Computed values

UMo2O8 [Pban] by DFT-r2SCAN → calculated density 6.08 g/cc, formation energy ΔE$_{cp}$ relative to the most competing phases -24 meV/atom, crystal binding energy relative to isolated atoms 6.17 eV per atom; vs experiment: UMo2O8 (sedovite): density 4.2 g/cm³
Ca$_{3}$LaFe$_{4}$O$_{12}$ [No. 6] by r2SCAN+U → average atomic basin volume of calcium from Bader analysis 11.4 Å³, average atomic basin volume of lanthanum from Bader analysis 16.6 Å³, average atomic basin volume of iron from Bader analysis 6.8 Å³, average atomic basin volume of oxygen from Bader analysis 12.0 Å³
K$_{2}$Ca$_{3}$Cl$_{8}$ [No. 12] by r2SCAN+rVV10 → average volume per atom 30.8 Å³ per atom
hexagonal perovskite barium nickel trioxide by r2SCAN+U → dω/dP of the highest-frequency phonon 5.0 cm-1/GPa, Grüneisen constant of the highest-frequency vibration 0.76, minimum mode Grüneisen parameter for frequencies at or above 50 cm-1 0.2, bulk modulus 98 GPa
Li$_{3}$UV$_{2}$S$_{6}$ [No. 12] by DFT-r2SCAN → size of the spin moment per uranium atom with spin-orbit interaction included 1.62 μB, size of the spin moment per vanadium atom with spin-orbit interaction included 2.20 μB, net spin moment with SOC 6.91 μB per formula unit
Ti$_{2}$Rh$_{3}$Pt$_{3}$ [No. 47] by DFT-r2SCAN → elastic stiffness constant C$_{11}$ 406 GPa, elastic stiffness constant C$_{12}$ 186 GPa, elastic stiffness constant C$_{13}$ 190 GPa, elastic stiffness constant C$_{22}$ 403 GPa, elastic stiffness constant C$_{23}$ 188 GPa, elastic stiffness constant C$_{33}$ 406 GPa
SbTe$_{2}$Se$_{6}$ [No. 12] by r2SCAN+rVV10 → elastic shear modulus 14.0 GPa, Young's modulus of elasticity 36.6 GPa, transverse contraction ratio 0.31, calculated density 5.74 g/cc, bulk modulus 28.4 GPa, universal anisotropy index (5G_V/G$_{R}$ + K$_{V}$/K$_{R}$ − 6) 2.6
KAgPS$_{3}$ [No. 12] by DFT-HSE06 → calculated band gap 2.55 eV
Mn2AsPO7 [Cm] by r2SCAN+U → elastic shear modulus 44.5 GPa, Young's modulus of elasticity 118 GPa, transverse contraction ratio 0.32, calculated density 4.10 g/cc, bulk modulus 106 GPa, universal anisotropy index (5G_V/G$_{R}$ + K$_{V}$/K$_{R}$ − 6) 0.59
ScTa$_{6}$Sn$_{6}$ [No. 191] by DFT-r2SCAN → mean atoms-in-molecules (AIM) charge on Sc 1.51 e, mean atoms-in-molecules (AIM) charge on Ta 0.44 e, mean atoms-in-molecules (AIM) charge on Sn -0.69 e
amorphous Sb26Te53Se21 by r2SCAN with HSE06's shift (remark: a learned potential made the glass; this method failed a lab check: Tauc gap, between like materials) → calculated Tauc band gap 0.666 eV
Ca$_{2}$CrNbO$_{6}$ [No. 14] by r2SCAN+U → NN Cr–O separation 1.98 angstrom, NN Nb–O separation 1.98 angstrom, NN Ca–O separation 2.34 angstrom